Calculated properties

| Formula | Symmetry | Case | Theory | Tensile surface stress averaged over directions [N/m] |
|---|---|---|---|---|
| clinopyroxene ZnSiO₃ | C2/c, no. 15 | (010) slab, top layer Zn (out of ZnO₂), then 2 O (out of ZnO₂) and Zn | r²SCAN | 1.5 |
| tetragonal Ni₂B | I4/mcm, no. 140 | (101) slab, top layer Ni, then B | r²SCAN | 3.7 |
| RbY3F10 | Fm-3m | (111) surface, ending in 3 F over 3 F and RbY3 | r²SCAN | 1.9 |
| tetragonal Mg₃Pd₄Ga | I4/mmm, no. 139 | (001) slab, top layer half a layer of Mg, then 2 Pd | r²SCAN | 1.8 |
| triclinic CrH₁₆C₈O₂Br₂ | P1̄, no. 2 | (010) slab, top layer half a layer of H, then half a layer of H and HC | r2SCAN+rVV10 | 0.1 |
| orthorhombic ordered MgTe₀.₇₅S₀.₂₅ | Pmn2₁, no. 31 | (010) slab, top layer Mg, then Te | r2SCAN+rVV10 | -0.2 |
| triclinic MnFe(BO₃)₂ | P1̄, no. 2 | (111̄) slab, top layer 2 O, then MnFeB₂O₂ | r2SCAN+U | 3.7 |
| LaZn2AlGe | P4/nmm | (100) surface, ending in LaZn2AlGe over LaZn2AlGe | r²SCAN | 1.5 |
| monoclinic CsSnCl₃ | - | (010) slab, top layer half a layer of Cs, then SnCl | r2SCAN+rVV10 | 0.1 |
| HoAgSn | P63mc | (10-10) surface, ending in AgSn over 2 Ho | r²SCAN | 1.4 |
| EuPt4In | F-43m | (100) surface, ending in half a plane of In over 2 Pt | r²SCAN | 1.3 |
| Pd2In | Pnma | (210) surface, ending in PdIn over Pd | r²SCAN | 1.9 |